Calculated properties

Task: estimate the r2SCAN+rVV10 result for SrS$_{2}$C$_{2}$N$_{2}$ [C2/m] (remark: without LO-TO splitting).
Answer: top optical phonon 2106 cm-1